DFT results

r²SCAN predicts that CoMoTiHf (P4mm, tetragonal) has a ρ of 10.03 g cm⁻³, a ⟨d_NN⟩ of 2.703 Å, an a-axis lattice constant of 3.164 Å, a c of 6.309 Å and a mean distance d_avg of the 14 nearest atoms from the Co site of 2.904 Å.

r²SCAN+rVV10 gives InCd2Pd5 (I4/mmm, tetragonal) a ρ of 11.18 g cm⁻³, a formation energy ΔE_cp relative to the most competing phases of 12 meV per atom, a cohesive energy per atom of 3.92 eV/atom and a N(E_F) of 0.30 per eV per atom.

r²SCAN+rVV10 predicts that ZrMgAs2Se6 (Pmc21, orthorhombic) has a ρ of 4.79 g cm⁻³, a formation energy ΔE_cp relative to the most competing phases of 62 meV per atom and a cohesive energy per atom of 3.79 eV/atom.

r²SCAN+rVV10 predicts that NbCs3TeS3 (P1, triclinic) (spin-restricted) has a ρ of 3.90 g cm⁻³ and a cohesive energy per atom of 3.99 eV/atom.

When WAlO4 (C2/m) is measured, the density is 7.69 g/cm³ (single crystal). r²SCAN+U gives WAlO4 (C2/m, monoclinic) a ρ of 7.67 g cm⁻³.

r²SCAN predicts that WCr11Si24 (F222) has a ρ of 5.61 g cm⁻³, a formation energy ΔE_cp relative to the most competing phases of 32 meV per atom and a cohesive energy per atom of 4.64 eV/atom.

r²SCAN+rVV10 predicts that MoV2O8 (Cmm2, orthorhombic) has a ρ of 3.82 g cm⁻³.

r²SCAN predicts that tetragonal tungsten bronze Nb5Ba3O15 has a ρ of 5.82 g cm⁻³, a formation energy ΔE_cp relative to the most competing phases of 1 meV per atom, a cohesive energy per atom of 6.64 eV/atom and a N(E_F) of 0.11 per eV per atom.

r²SCAN+rVV10 gives Si-Ca-Al-O-N glass (cation ratio Si:Ca:Al = 57:22:21, N/(N+O) = 0.21) (remark: a learned potential made the glass) a mass density of 2.77 g cm⁻³.

When FeS (NiAs type, P63/mmc) is measured, the cohesive energy is 4.14 eV per atom. When FeS (phase not stated) is measured, the density is 4740 kg/m³ (293 K). r²SCAN predicts that FeS (P2/c, monoclinic) has a ρ of 3.70 g cm⁻³, a cohesive energy per atom of 4.33 eV/atom and a N(E_F) of 0.128 per eV per atom.

r²SCAN+rVV10 predicts that amorphous Al51Hf25Zr24 oxide (remark: a learned potential made the glass) has a mass density of 5.732 g cm⁻³, a modulus of elasticity in tension of 160 GPa, an average coordination number of the cations of 5.60, an average bond length of 1.996 Å and a formation energy E_f of -3.47 eV/atom.

r²SCAN predicts that Cr2MgS4 (Fd-3m, cubic) has a ρ of 3.23 g cm⁻³, a formation energy ΔE_cp relative to the most competing phases of -25 meV per atom and a cohesive energy per atom of 4.17 eV/atom.